First-principles data

Calculations on BaSrMgP2 in Cmc2_1, no. 36 with r2SCAN and r2SCAN+rVV10 (remark: signs depend on the cell's orientation) yield an electronic contribution to the Pockels coefficient r33 of 2.05 pm/V, an electronic contribution to the Pockels coefficient r42 of -0.25 pm/V, an electronic contribution to the Pockels coefficient r13 of -0.30 pm/V, an electronic contribution to the Pockels coefficient r23 of -0.26 pm/V and an electronic contribution to the Pockels coefficient r51 of -0.30 pm/V.

Calculations on ZnGe(SO4)3 in R3c, no. 161 with r2SCAN meta-GGA (remark: signs depend on the cell's orientation) yield an electronic contribution to the Pockels coefficient r33 of -0.43 pm/V, an electronic contribution to the Pockels coefficient r22 of -0.47 pm/V, an electronic contribution to the Pockels coefficient r13 of -0.02 pm/V and an electronic contribution to the Pockels coefficient r51 of -0.02 pm/V.

With r2SCAN meta-GGA, we obtain for luzonite Ga3AlAs4 in P-43m, no. 215 (remark: signs depend on the cell's orientation) an electronic contribution to the Pockels coefficient r41 of -2.77 pm/V.

Calculations on Cu2SiSe2S in Cmc2_1, no. 36 with r2SCAN meta-GGA (remark: signs depend on the cell's orientation) yield an electronic contribution to the Pockels coefficient r51 of 1.38 pm/V, an electronic contribution to the Pockels coefficient r42 of 1.09 pm/V, an electronic contribution to the Pockels coefficient r13 of 1.46 pm/V, an electronic contribution to the Pockels coefficient r33 of -0.91 pm/V and an electronic contribution to the Pockels coefficient r23 of 1.25 pm/V.

With r2SCAN meta-GGA, we obtain for RbZnBe3F9 in P-6c2, no. 188 (remark: signs depend on the cell's orientation) an electronic contribution to the Pockels coefficient r22 of -0.08 pm/V.

With r2SCAN meta-GGA, we obtain for ZnAlPS in R3m, no. 160 (remark: signs depend on the cell's orientation) an electronic contribution to the Pockels coefficient r33 of -1.37 pm/V, an electronic contribution to the Pockels coefficient r22 of 1.07 pm/V, an electronic contribution to the Pockels coefficient r51 of 0.90 pm/V and an electronic contribution to the Pockels coefficient r13 of 0.91 pm/V.

With r2SCAN meta-GGA, we obtain for Bi2O3 in P-42_1c, no. 114 (remark: signs depend on the cell's orientation) an electronic contribution to the Pockels coefficient r41 of 0.43 pm/V and an electronic contribution to the Pockels coefficient r63 of 0.44 pm/V.

Calculations on Na2MgSiO4 in Pc with r2SCAN meta-GGA (remark: signs depend on the cell's orientation) yield an electronic contribution to the Pockels coefficient r11 of -0.24 pm/V, an electronic contribution to the Pockels coefficient r31 of 0.05 pm/V, an electronic contribution to the Pockels coefficient r53 of 0.04 pm/V, an electronic contribution to the Pockels coefficient r62 of 0.06 pm/V, an electronic contribution to the Pockels coefficient r21 of 0.06 pm/V and an electronic contribution to the Pockels coefficient r23 of -0.14 pm/V.

Calculations on GaN with r2SCAN meta-GGA (remark: signs depend on the cell's orientation) yield an electronic contribution to the Pockels coefficient r33 of -0.46 pm/V, an electronic contribution to the Pockels coefficient r13 of 0.32 pm/V and an electronic contribution to the Pockels coefficient r51 of 0.31 pm/V.

Calculations on Al5P3S3 in Pmm2, no. 25 with r2SCAN meta-GGA (remark: signs depend on the cell's orientation) yield an electronic contribution to the Pockels coefficient r23 of 1.34 pm/V, an electronic contribution to the Pockels coefficient r51 of -1.16 pm/V, an electronic contribution to the Pockels coefficient r42 of 1.30 pm/V and an electronic contribution to the Pockels coefficient r33 of -0.37 pm/V.

With r2SCAN meta-GGA, we obtain for La2Ag2O2TeSe in P4mm, no. 99 (remark: signs depend on the cell's orientation) an electronic contribution to the Pockels coefficient r33 of 0.22 pm/V, an electronic contribution to the Pockels coefficient r13 of -0.40 pm/V and an electronic contribution to the Pockels coefficient r51 of -0.42 pm/V.

With r2SCAN meta-GGA, we obtain for Rb2LiPO4 in Cmc21 (remark: signs depend on the cell's orientation) an electronic contribution to the Pockels coefficient r33 of 0.58 pm/V, an electronic contribution to the Pockels coefficient r51 of -0.68 pm/V, an electronic contribution to the Pockels coefficient r13 of -0.68 pm/V, an electronic contribution to the Pockels coefficient r42 of 0.23 pm/V and an electronic contribution to the Pockels coefficient r23 of 0.23 pm/V.

Calculations on beta-Hg(IO3)2 with r2SCAN and r2SCAN+rVV10 (remark: signs depend on the cell's orientation) yield an electronic contribution to the Pockels coefficient r22 of 1.09 pm/V, an electronic contribution to the Pockels coefficient r61 of 0.93 pm/V, an electronic contribution to the Pockels coefficient r52 of 0.33 pm/V, an electronic contribution to the Pockels coefficient r12 of 1.00 pm/V, an electronic contribution to the Pockels coefficient r43 of 0.97 pm/V and an electronic contribution to the Pockels coefficient r32 of 1.04 pm/V.

Calculations on La3AlS6 in Cmc2_1, no. 36 with r2SCAN and r2SCAN+rVV10 (remark: signs depend on the cell's orientation) yield an electronic contribution to the Pockels coefficient r33 of 0.76 pm/V, an electronic contribution to the Pockels coefficient r23 of -0.41 pm/V, an electronic contribution to the Pockels coefficient r13 of -0.51 pm/V, an electronic contribution to the Pockels coefficient r51 of -0.50 pm/V and an electronic contribution to the Pockels coefficient r42 of -0.39 pm/V.

With r2SCAN meta-GGA, we obtain for SrCaMo2O8 in I-4m2 (remark: signs depend on the cell's orientation) an electronic contribution to the Pockels coefficient r13 of 0.11 pm/V and an electronic contribution to the Pockels coefficient r51 of 0.10 pm/V.

Calculations on La4O4Se3 in Amm2, no. 38 with r2SCAN meta-GGA (remark: signs depend on the cell's orientation) yield an electronic contribution to the Pockels coefficient r51 of 3.45 pm/V, an electronic contribution to the Pockels coefficient r13 of 1.56 pm/V, an electronic contribution to the Pockels coefficient r33 of 0.37 pm/V, an electronic contribution to the Pockels coefficient r23 of -0.07 pm/V and an electronic contribution to the Pockels coefficient r42 of -0.07 pm/V.

With r2SCAN and r2SCAN+rVV10, we obtain for ZnBeTe2 in P-4m2, no. 115 (remark: signs depend on the cell's orientation) an electronic contribution to the Pockels coefficient r51 of 1.70 pm/V and an electronic contribution to the Pockels coefficient r13 of 1.72 pm/V.

Calculations on shortite Na2Ca2(CO3)3 with r2SCAN meta-GGA (remark: signs depend on the cell's orientation) yield an electronic contribution to the Pockels coefficient r33 of 0.85 pm/V, an electronic contribution to the Pockels coefficient r13 of -0.61 pm/V, an electronic contribution to the Pockels coefficient r51 of -0.63 pm/V, an electronic contribution to the Pockels coefficient r42 of -0.22 pm/V and an electronic contribution to the Pockels coefficient r23 of -0.21 pm/V.

Calculations on LaBiO2S in P3m1, no. 156 with r2SCAN meta-GGA (remark: signs depend on the cell's orientation) yield an electronic contribution to the Pockels coefficient r51 of -1.61 pm/V, an electronic contribution to the Pockels coefficient r13 of -1.62 pm/V, an electronic contribution to the Pockels coefficient r33 of -0.18 pm/V and an electronic contribution to the Pockels coefficient r22 of -1.33 pm/V.

With r2SCAN and r2SCAN+rVV10, we obtain for Ba(PF6)2 in P-4m2 (remark: signs depend on the cell's orientation) an electronic contribution to the Pockels coefficient r51 of 0.46 pm/V and an electronic contribution to the Pockels coefficient r13 of 0.45 pm/V.

Calculations on wurtz-stannite Li2CdGeO4 with r2SCAN meta-GGA (remark: signs depend on the cell's orientation) yield an electronic contribution to the Pockels coefficient r33 of -0.61 pm/V, an electronic contribution to the Pockels coefficient r23 of 0.15 pm/V, an electronic contribution to the Pockels coefficient r13 of -0.05 pm/V, an electronic contribution to the Pockels coefficient r42 of 0.14 pm/V and an electronic contribution to the Pockels coefficient r51 of -0.06 pm/V.

Calculations on K2SmP2S7 in C2, no. 5 with r2SCAN and r2SCAN+rVV10 (remark: signs depend on the cell's orientation) yield an electronic contribution to the Pockels coefficient r22 of -0.78 pm/V, an electronic contribution to the Pockels coefficient r61 of 1.07 pm/V, an electronic contribution to the Pockels coefficient r41 of 0.25 pm/V, an electronic contribution to the Pockels coefficient r12 of 1.00 pm/V, an electronic contribution to the Pockels coefficient r52 of 0.24 pm/V and an electronic contribution to the Pockels coefficient r32 of -0.32 pm/V.

Calculations on CdC7H2O6·3H2O in P1, no. 1 with r2SCAN meta-GGA (remark: signs depend on the cell's orientation) yield an electronic contribution to the Pockels coefficient r33 of -1.33 pm/V, an electronic contribution to the Pockels coefficient r22 of 0.71 pm/V, an electronic contribution to the Pockels coefficient r13 of 0.00 pm/V, an electronic contribution to the Pockels coefficient r53 of -0.22 pm/V, an electronic contribution to the Pockels coefficient r32 of 0.16 pm/V and an electronic contribution to the Pockels coefficient r23 of 0.13 pm/V.

With r2SCAN meta-GGA, we obtain for Y3GaO6 in Cmc21 (remark: signs depend on the cell's orientation) an electronic contribution to the Pockels coefficient r33 of 0.43 pm/V, an electronic contribution to the Pockels coefficient r23 of -0.23 pm/V, an electronic contribution to the Pockels coefficient r51 of -0.28 pm/V, an electronic contribution to the Pockels coefficient r13 of -0.28 pm/V and an electronic contribution to the Pockels coefficient r42 of -0.22 pm/V.

Calculations on itsiite (Ba2CaSi4B2O14) with r2SCAN meta-GGA (remark: signs depend on the cell's orientation) yield an electronic contribution to the Pockels coefficient r41 of 0.37 pm/V and an electronic contribution to the Pockels coefficient r63 of 0.37 pm/V.